Calculated properties

[r2SCAN+rVV10] tetragonal TiAl(101)/orthorhombic CaNb2O4(010) stack (remark: this method failed a lab check: work of separation): work per unit area to separate the interface into two free surfaces = 0.965 J/m²
[r2SCAN+rVV10] KLaS2 (potassium lanthanum sulfide) in R-3m, 600 K: κ_ph = 2.0 W m-1 K-1, phonon thermal conductivity of the isotopically pure crystal = 2.0 W m-1 K-1, phonon thermal conductivity for a grain size of 100 nm = 1.6 W m-1 K-1, lattice thermal diffusivity (D_lat) = 1.4 mm²/s, C_V/V = 1.43 MJ/(m³ K), C_v-weighted anharmonic phonon linewidth as % of frequency = 3.9
[r2SCAN+rVV10] Sr5Si2I2 in Cmce: E_hull = 40 meV/atom, cohesive energy (E_coh) = 3.44 eV atom⁻¹, mass per unit volume = 3.81 g/cc, ΔH_f (incl. SOC) = -0.959 eV atom⁻¹
[AK13] Ga4AlNP4 in P1, -2.4% (001) biaxial strain, out-of-plane dimension fixed: calculated direct gap E_g,dir = 2.837 eV
[r2SCAN+rVV10] monolayer antimonene on Cu(111): work per unit area to rigidly separate the interface = 1.23 J/m², interface distance d = 2.40 Å, contact work function = 5.03 eV, vacuum-level shift ΔE_vac upon sheet adsorption = -0.837 eV
[DFT-r2SCAN] SrYIrO6 in P-31c: D(E_F) with spin-orbit interaction = 0.56 per eV per atom
[r2SCANh] RbHf6(CN2)2F21 in Fmm2: average volume per atom = 17.6 Å^3/atom
[DFT-r2SCAN] PdPtCu2 in P4/mmm: magnitude of the Cu quadrupole coupling constant = 0.228 MHz, highest zero-field quadrupole resonance frequency of the Cu nuclei = 0.114 MHz
[r2SCAN + SOC] GaSe2 in P-1, free holes (remark: The undoped crystal's own electrons and holes change the coefficient by 10 μV/K or more up to 10¹⁸ per cm³ at 600 K and up to 10¹⁹ at 900 K, and the second set's often at heavier doping and lower temperature too. Those values, of which some even have their sign reversed, hang on the gap, and on giving electrons and holes the same relaxation time. r2SCAN usually makes a gap too narrow. HSE06 gives these bands a gap of 1.34 eV): (PF/τ)_max (300 K) = 14 ×10¹⁰ W/(m K² s), (PF/τ)_max (600 K) = 24 ×10¹⁰ W/(m K² s), (PF/τ)_max (900 K) = 29 ×10¹⁰ W/(m K² s)
[r2SCAN+rVV10] Cs2S2 (dicesium disulfide) in Immm: phonon contribution to the Helmholtz free energy (T = 50 K) = 20 meV/atom, phonon contribution to the Helmholtz free energy (T = 100 K) = 11 meV/atom, phonon contribution to the Helmholtz free energy (T = 200 K) = -22 meV/atom, phonon contribution to the Helmholtz free energy (T = 298 K) = -65 meV/atom, phonon contribution to the Helmholtz free energy (T = 600 K) = -243 meV/atom, phonon contribution to the Helmholtz free energy (T = 1000 K) = -538 meV/atom
[HSE06 + SOC] Ag2GeTe2Se in Cmc21, electrons: maximum S²σ/τ at 300 K for abs(S) ≥ 100 μV/K = 1.2 ×10¹⁰ W/(m K² s), maximum S²σ/τ at 600 K for abs(S) ≥ 100 μV/K = 13 ×10¹⁰ W/(m K² s)
[r2SCAN + SOC] C7H9N2NaO6 in P-1, electrons (remark: The undoped crystal's own electrons and holes change the coefficient by 10 μV/K or more up to 10¹⁹ per cm³ at 900 K, and the second set's often at heavier doping and lower temperature too. Those values hang on the gap, and on giving electrons and holes the same relaxation time. r2SCAN usually makes a gap too narrow. HSE06 gives these bands a gap of 2.17 eV; The electrons are so heavy that they may hop rather than move in bands, which the calculation assumes): Seebeck coefficient (1e+18 cm⁻³ doping, 600 K) = -795 μV/K, Seebeck coefficient (1e+19 cm⁻³ doping, 600 K) = -596 μV/K, Seebeck coefficient (1e+20 cm⁻³ doping, 600 K) = -398 μV/K, Seebeck coefficient (1e+21 cm⁻³ doping, 600 K) = -199 μV/K
[r2SCAN+rVV10 with HSE06 band edges] cubic InSb(110) on an orthorhombic In4Te3(010) substrate: valence band offset ΔE_v (positive if lower in In4Te3) = 0.28 eV, conduction band offset ΔE_c (positive if lower in In4Te3) = -0.09 eV
[DFT-r2SCAN] K4CdO3 in Cc: effective electron mass along a* = 0.45 m0, conduction-band effective mass along b = 0.52 m0, electron mass parallel to the c-axis = 0.54 m0
[r2SCAN+D3(BJ)] Zr3Br2Cl4 in P3m1: reciprocal of the direction-averaged inverse hole effective mass = 0.645 m0
[DFT-r2SCAN] ZnV4 in I4/mmm (remark: metallic, and in good metals electrons carry most of the heat): bulk-to-shear modulus ratio = 2.75, longitudinal sound velocity = 5.56 km s⁻¹, shear wave velocity = 2.75 km s⁻¹, Debye-averaged speed of sound = 3.09 km s⁻¹, Debye temperature = 384 K, lower limit of lattice thermal conductivity = 1.1 W m-1 K-1